{"compound": "orthorhombic SrGe2O5", "space_group": "Pbam", "method": "HSE06 hybrid DFT", "calculated smallest direct gap [eV]": 4.27, "ρ [g/cm^3]": 5.62, "E_compound − E_competing phases [meV/atom]": 59}
{"compound": "cubic TiBa2PoO6", "space_group": "Fm-3m", "method": "r2SCAN meta-GGA", "ρ [g/cm^3]": 7.05, "atomization energy per atom [eV/atom]": 5.46}
{"compound": "orthorhombic Eu2OHF3", "space_group": "Pmn21", "method": "r2SCAN meta-GGA", "remark": "the magnetic order is undecided", "total magnetic moment per atom [μ_B/atom]": 2.00}
{"compound": "Mg5Ni2Mn5O7", "space_group": "P4/mmm", "method": "r2SCAN meta-GGA", "remark": "the magnetic order is undecided", "maximum local magnetic moment [Bohr magnetons]": 3.98, "μ_0M_s [T]": 0.27, "magnitude of the spin polarisation of the Fermi-level density of states [%]": 35, "energy change from FM to the most stable non-FM ordering [meV per magnetic atom]": -94}
{"compound": "orthorhombic LiC", "space_group": "Immm", "system": "4 GPa", "method": "r2SCAN meta-GGA", "volumetric change [%]": -8.053}
{"compound": "wurtzite boron phosphide", "system": "under biaxial strain of -3.6% in the (11-20) plane, other dimensions fixed", "method": "SevenNet-0 (machine-learned potential)", "energy relative to the unstrained structure [meV/atom]": 36.87, "avg. in-plane stress (+ = tension) [GPa]": -14.95}
{"compound": "rock-salt LiCl", "space_group": "Fm-3m", "method": "DFT (PBE)", "ρ [g/cm^3]": 2.06, "E_compound − E_competing phases [meV/atom]": 26, "atomization energy per atom [eV/atom]": 3.37, "experiment": "density = 2.07 g/cm³ (theoretical density), cohesive energy = 3.58 eV per atom (NaCl type)"}
{"compound": "antiperovskite tetramanganese nitride", "space_group": "Pm-3m", "system": "double counting: fixed, kelvin: 600", "method": "PBEsol+DMFT at 600 K with a fixed double counting", "relative DMFT spectral weight of the magnetic ions at the poorer gap edge (taken as 0 for no gap or a gap set by a wide band) [%]": 0.0}
{"compound": "LiCr2O4", "space_group": "P2/m", "method": "r2SCAN meta-GGA", "volume per atom [Å^3/atom]": 8.8}
{"compound": "rhombohedral HgBaS2", "space_group": "R-3m", "method": "r2SCAN+rVV10 with independent particles and HSE06's gap", "IPA optical dielectric constant": 3.92, "V_d": 16.8, "polarization anisotropy of the absorption onset [eV]": 0.19, "α(589 nm) [per μm]": 0.00}
{"compound": "monoclinic Sn3GaIr2Eu2", "space_group": "Cm", "method": "DFT-LDA", "ρ [g/cm^3]": 11.06, "Fermi-level density of states [per eV per atom]": 0.99}
{"compound": "cubic zirconium nitride (ZrN)", "space_group": "Fm-3m", "system": "lattice fixed to that of TiN", "method": "r2SCAN meta-GGA", "DOS within ~0.2 eV of E_F [states/eV per atom]": 0.251, "avg. Fermi velocity v_F [10⁵ m/s]": 12.58, "direction-averaged Drude plasma frequency [eV]": 10.57, "product of resistivity and electron mean free path, averaged over directions [10⁻¹⁶ Ω m²]": 5.726}
{"compound": "rhombohedral NiGeO3", "space_group": "R-3", "method": "r2SCAN meta-GGA", "E_f [eV/atom]": -1.57}
{"compound": "tetragonal SnGa2Os", "space_group": "P42/mnm", "method": "DFT (PBEsol)", "E_f [eV/atom]": 0.00}
{"compound": "defect chalcopyrite Al2HgTe4", "method": "r2SCAN, of the electrons alone, at long wavelengths", "optical anisotropy Δn": 0.065, "index of refraction": 2.878}
{"compound": "(11-20)-oriented hexagonal CuCo surface", "space_group": "P-6m2", "system": "4.9 Å slab", "method": "DFT (PBEsol)", "DOS within ~0.2 eV of E_F [states/eV per atom]": 1.153, "maximum local spin moment [Bohr magnetons]": 1.892}